DFT results

hybrid DFT (HSE06) predicts that a v_F center in TbSF (P4/nmm, No. 129) (remark: 4f levels left out) has a donor level (+/0) above E_v of 2.15 eV and a donor level (+/0) below E_c of 0.02 eV.
hybrid DFT (HSE06) gives a Te_Sb center in HgGa4Sb4Te (R3m, No. 160) (site 3a: 0 0 0.05) a donor level (+/0) above E_v of 0.57 eV and a donor level (+/0) below E_c of 0.00 eV.